Simulation summary

Q: What does r2SCAN+U give for post-perovskite NaCoF3?
A: The total magnetization per formula unit is 0.00 Bohr magnetons.

Q: What does DFT (r2SCAN) give for Ba4Zr3O10 (space group I4/mmm)?
A: The total magnetization per formula unit is 0.00 Bohr magnetons.

Q: What does DFT (r2SCAN) give for Cu3P2O8 (space group P-1) (remark: not the ground state; doubtful: two programs disagree under PBEsol)?
A: The total magnetization per formula unit is 3.00 Bohr magnetons.

Task: estimate the r2SCAN+rVV10 result for In32P31N (space group P-43m).
Answer: total magnetization per formula unit 0.00 Bohr magnetons

Q: What does DFT (r2SCAN) give for MnFeCo2Pb2 (space group Pmc21) (remark: another spin order may be lower)?
A: The total magnetization per formula unit is 9.13 Bohr magnetons.

Task: estimate the DFT (r2SCAN) result for LiAl2 (space group I41/amd).
Answer: total magnetization per formula unit 0.00 Bohr magnetons

Task: estimate the PBE+U result for Ca4CrO6 (space group C2/c) (remark: another spin order may be lower).
Answer: total magnetization per formula unit 2.00 Bohr magnetons

Task: estimate the DFT (r2SCAN) result for MnSn3 (space group P-1) (remark: the magnetic order is undecided).
Answer: total magnetization per formula unit 0.00 Bohr magnetons

Task: estimate the revPBE+D3 result for orthorhombic YFO (space group Pnma) (remark: in its own antiferromagnetic order).
Answer: total magnetization per formula unit 0.00 Bohr magnetons

Task: estimate the hybrid DFT (HSE06) result for Rb2ReF6 (space group P-3m1) (remark: other calculations of this phase find no net moment).
Answer: total magnetization per formula unit 3.00 Bohr magnetons

Task: estimate the BEEF-vdW result for KFeO3 (space group R3).
Answer: total magnetization per formula unit 0.00 Bohr magnetons

Q: What does DFT (r2SCAN) give for actinium oxyfluoride (AcOF) (space group F-43m)?
A: The total magnetization per formula unit is 0.00 Bohr magnetons.

Task: estimate the DFT (r2SCAN) result for potassium hexachlorotantalate(V) (KTaCl6) (space group F-43m).
Answer: total magnetization per formula unit 0.00 Bohr magnetons

Q: What does DFT (r2SCAN) give for TiFe5 (space group Cmmm) (remark: doubtful)?
A: The total magnetization per formula unit is 10.47 Bohr magnetons.

Q: What does DFT (r2SCAN) give for Mn2IrAl (space group F-43m)?
A: The total magnetization per formula unit is 0.00 Bohr magnetons.

Q: What does r2SCAN+rVV10 give for KSc2AsS2 (space group P-3m1)?
A: The total magnetization per formula unit is 0.00 Bohr magnetons.

Task: estimate the TM result for Ta3MnFe2 (space group P4/mmm) (remark: doubtful).
Answer: total magnetization per formula unit 1.79 Bohr magnetons

Task: estimate the PBE+U result for HgCrV3O10 (space group C2/m) (remark: another spin order may be lower).
Answer: total magnetization per formula unit 2.00 Bohr magnetons

Task: estimate the DFT (PBE) result for Fe5NiO8 (space group F-43m) (remark: another spin order may be lower).
Answer: total magnetization per formula unit 10.37 Bohr magnetons

Q: What does DFT (r2SCAN) give for Ti4IrPtB2 (space group I4/mcm)?
A: The total magnetization per formula unit is 0.87 Bohr magnetons.

Task: estimate the DFT (r2SCAN) result for RbPu(AsO4)2 (space group P-1).
Answer: total magnetization per formula unit 0.00 Bohr magnetons

Task: estimate the DFT (r2SCAN) result for HfTeO5 (space group C2/c).
Answer: total magnetization per formula unit 0.00 Bohr magnetons

Q: What does r2SCAN+rVV10 give for SnSF2 (space group P-6m2)?
A: The total magnetization per formula unit is 0.00 Bohr magnetons.

Q: What does DFT (r2SCAN) give for SrGa2Al2 (space group I4/mmm)?
A: The total magnetization per formula unit is 0.00 Bohr magnetons.

Q: What does DFT (r2SCAN) give for LiTl2NiF6 (space group Fm-3m)?
A: The total magnetization per formula unit is 0.00 Bohr magnetons.

Task: estimate the r2SCAN+U+rVV10 result for Mn(OH)F (space group R3m).
Answer: total magnetization per formula unit 0.00 Bohr magnetons

Q: What does DFT (r2SCAN) give for PrPd3Be2 (space group Pnma) (remark: 4f moments left out)?
A: The total magnetization per formula unit is 0.00 Bohr magnetons.

Task: estimate the DFT (r2SCAN) result for W6Al4Ge3Si4 (space group I4/mmm).
Answer: total magnetization per formula unit 0.00 Bohr magnetons

Task: estimate the DFT (r2SCAN) result for Ce2IrN3 (space group Immm) (remark: the magnetic order is undecided).
Answer: total magnetization per formula unit 0.81 Bohr magnetons

Task: estimate the HISS result for V2TiS5Te (space group P3m1) (remark: another spin order may be lower).
Answer: total magnetization per formula unit 2.14 Bohr magnetons

Task: estimate the HISS result for UPd2Al3 (space group P6/mmm) (remark: not the ground state).
Answer: total magnetization per formula unit 2.75 Bohr magnetons

Task: estimate the hybrid DFT (HSE06) result for SrMnCl4 (space group P2/m) (remark: another spin order may be lower).
Answer: total magnetization per formula unit 5.00 Bohr magnetons